DFT results

compound & symmetry & method & result \\
\hline
Ba2Pd2Ga & Fdd2 & r2SCAN & cell volume (Z = 8) 1070 Å³ \\
RbTlCu2H4 & F-43m & r2SCAN-L & volume of the unit cell 454.7 Å³; number of atoms in the cell 32 \\
SnI3 & R3 & r2SCAN+rVV10 & unit-cell volume (hexagonal axes, Z = 6) 972.2 Å³ \\
BaGaSbF & P4/nmm & PBEsol & unit cell volume (Z = 2) 191.3 Å³ \\
Sc2GeSiO7 & Cm & MACE-MPA-0 (machine-learned potential) & unit-cell volume 271.7 Å³; number of formula units Z 2; volume per atom 12.35 Å³ \\
CoBe3 & I4/mmm & r2SCAN & cell volume V (Z = 2) 66.16 Å³ \\
CaPbO3 & C2/m & r2SCAN & unit cell volume (20 atoms) 313.6 Å³ \\
antifluorite Na2Se & Fm-3m & rSCAN & unit cell volume (Z = 4) 313.6 Å³ \\
LaNi2Ga & P6_3/mmc & PBEsol & cell volume (8 atoms) 141.4 Å³ \\
RbCd4As3 & C2/m & PBE & conventional cell volume (16 atoms) 451.8 Å³ \\
MgZn5O6 & Cm & rigid-ion Morse (force field) & cell volume V 280.8 Å³; number of atoms in the cell 24 \\
NiCu & P-6m2 & SCAN & volume of the unit cell 21.38 Å³; number of atoms in the cell 2 \\
chalcopyrite CdSnAs2 & - & RPBE & conventional cell volume 487.4 Å³; number of atoms in the cell 16 \\
Cs2AgInCl6 double perovskite & Fm-3m & r2SCAN & volume of the conventional unit cell 1163 Å³; number of formula units Z 4 \\
BiCuOSe & P4/nmm & MS2 & unit cell volume 135.4 Å³; number of formula units Z 2 \\
MgMnGe & P4/nmm & PBE & unit cell volume (Z = 2) 98.42 Å³ \\
Ti3C2Si MAX phase & - & PBEsol & volume of the unit cell 140.8 Å³; number of atoms in the cell 12 \\
Cs2Na3LiAsP & Pm & r2SCANh & unit cell volume 249.6 Å³; number of formula units Z 1 \\
TiIrPtGa & I-4m2 & r2SCAN & volume of the conventional unit cell 116.6 Å³; number of formula units Z 2 \\
Ba6AuBi2I3 & C2/m & r2SCAN+rVV10 & volume of the conventional unit cell (Z = 2) 1066 Å³ \\
InAl2BSb4 & R3m & r2SCAN & unit cell volume (hexagonal axes) 673.8 Å³; number of formula units Z 3 \\
Ga3AlN4 & R3m & PBEsol & unit-cell volume (hexagonal axes) 267.7 Å³; number of formula units Z 3 \\
hexagonal Y2O2S & P-3m1 & PBE & volume of the unit cell (5 atoms) 83.05 Å³ \\
CuMgPtSb & F-43m & r2SCAN & cell volume V (Z = 4) 269.6 Å³ \\
Ba9Te2Se & C2/m & MACE-MPA-0 (machine-learned potential) & unit-cell volume (Z = 2) 1348 Å³ \\
Hf2Pt3 & I4/mmm & PET-OMat-S (machine-learned potential) & volume of the unit cell 178.5 Å³; number of formula units Z 2 \\
ordered Cd0.25Zn0.75O & Pmn2_1 & r2SCAN+rVV10 & unit-cell volume (16 atoms) 203.2 Å³ \\
MgY4Zn2Al & R-3m & HISS & unit cell volume (hexagonal axes) 584.0 Å³; number of atoms in the cell 24 \\
Rb2LiRhF6 & Fm-3m & PBEsol & conventional cell volume 550.0 Å³; number of atoms in the cell 40; volume per atom 13.75 Å³ \\
Ga2NP & Pmn2_1 & HSE06 & unit-cell volume (Z = 2) 122.7 Å³ \\
PbAl2Si2O8 & P-3 & MS0 & cell volume V 180.4 Å³; number of formula units Z 1 \\
Sc6ZnIn5 & Cmmm & r2SCAN & volume of the unit cell 519.8 Å³; number of atoms in the cell 24 \\